DFT results

PBEsol run on O7 Si2 Sr1 Zr1 in C2, no. 5 finished: cell volume V (22 atoms) = 282.9 Å³
r2SCAN run on Y5Al3 in I4/mcm finished: cell volume = 872.0 Å³, number of atoms in the cell = 32
rev-vdW-DF2 run on In1 S2 Se1 Y1 in Cm, no. 8 finished: cell volume V = 263.5 Å³, number of formula units Z = 2
r2SCAN run on Na1 S2 Sc1 in R-3m, no. 166 finished: volume of the unit cell (hexagonal axes) = 240.2 Å³, number of formula units Z = 3, volume per atom = 20.02 Å³
SCAN run on B2 AgMg finished: unit cell volume (2 atoms) = 35.03 Å³
PBE run on Mo6IrAu in Pm-3 finished: volume of the unit cell (8 atoms) = 126.6 Å³
r2SCAN run on Ac1 Bi1 Fe2 O6 in Cm, no. 8 finished: volume of the unit cell = 254.6 Å³, number of atoms in the cell = 20, volume per atom = 12.73 Å³
PBE run on C15 GdFe2 in Fd-3m, no. 227 finished: volume of the unit cell (24 atoms) = 387.6 Å³, volume per atom = 16.15 Å³
r2SCAN run on B1 Be1 C1 Zr1 in P-3m1, no. 164 finished: unit cell volume = 78.00 Å³, number of formula units Z = 2
r2SCAN run on Al6Ge in Cmcm finished: unit cell volume = 987.3 Å³, number of formula units Z = 8, volume per atom = 17.63 Å³
r2SCAN+rVV10 run on Ni2 Rh1 Sc3 in P4/mmm, no. 123 finished: cell volume V (Z = 1) = 94.60 Å³
LDA run on Cd3 Hg1 Mg1 Se5 in R3m, no. 160 finished: cell volume V (hexagonal axes) = 820.3 Å³, number of atoms in the cell = 30
PBEsol run on Ag2 Mg1 S2 Se2 Si1 in Pc, no. 7 finished: unit cell volume (16 atoms) = 361.7 Å³
MACE-MPA-0 (machine-learned potential) run on Cd1 Mg1 S2 in P4/mmm, no. 123 finished: unit-cell volume = 78.10 Å³, number of atoms in the cell = 4, volume per atom = 19.52 Å³
r2SCAN run on Ag2 Cu3 in P4/nmm, no. 129 finished: cell volume = 138.0 Å³, number of atoms in the cell = 10
PET-MAD-S 1.6+D3(BJ) (machine-learned potential) run on rock-salt BaSe in Fm-3m finished: volume of the conventional unit cell = 287.7 Å³, number of atoms in the cell = 8
vdW-DF2 run on Au1 Sr4 Zn3 in Pmm2, no. 25 finished: volume of the conventional unit cell (Z = 1) = 252.3 Å³
r2SCAN run on Ba1 In1 Sr2 in Immm, no. 71 finished: volume of the unit cell = 376.2 Å³, number of atoms in the cell = 8, volume per atom = 47.03 Å³
r2SCAN run on Be3 S1 Te3 Zn1 in R3m, no. 160 finished: cell volume (hexagonal axes) = 524.0 Å³, number of formula units Z = 3
MACE-MPA-0 (machine-learned potential) run on Ba2 O6 Pb1 Ti1 in Fm-3m, no. 225 finished: volume of the conventional unit cell (40 atoms) = 585.1 Å³, volume per atom = 14.63 Å³
r2SCAN run on CrB-type TaB finished: cell volume V = 89.76 Å³, number of formula units Z = 4
SevenNet-0 (machine-learned potential) run on IrPdNi2Si4 in Pm finished: conventional cell volume (Z = 1) = 108.6 Å³
r2SCAN run on Si2 Ta2 V1 in P4/mbm, no. 127 finished: cell volume = 148.3 Å³, number of atoms in the cell = 10
MACE-MPA-0 (machine-learned potential) run on NaGaSi2O6 clinopyroxene finished: unit cell volume = 436.6 Å³, number of formula units Z = 4
r2SCAN+rVV10 run on Ni(IO3)2·4H2O in P2_1/c, no. 14 finished: conventional cell volume = 428.0 Å³, number of atoms in the cell = 42
PBEsol run on S4 Se1 Te1 Zn6 in R3, no. 146 finished: unit cell volume (hexagonal axes, 36 atoms) = 757.5 Å³
SCAN run on N1 O2 Sr1 Ta1 in P4mm, no. 99 finished: unit-cell volume = 67.50 Å³, number of formula units Z = 1
r2SCAN run on Al1 Ga4 N5 in I-4, no. 82 finished: unit cell volume = 223.5 Å³, number of atoms in the cell = 20
r2SCAN+rVV10 run on CdInAlTe4 in I-4 finished: volume of the unit cell = 469.8 Å³, number of formula units Z = 2, volume per atom = 33.56 Å³
SevenNet-l3i5 (machine-learned potential) run on Au2 Nb1 V3 in P-1, no. 2 finished: unit cell volume = 189.2 Å³, number of atoms in the cell = 12
HSE06 run on C1 Hf2 in P-31m, no. 162 finished: unit cell volume (9 atoms) = 145.7 Å³
r2SCAN run on C3 Ge5 Pb1 Si7 in R3m, no. 160 finished: volume of the conventional unit cell (hexagonal axes) = 868.5 Å³, number of atoms in the cell = 48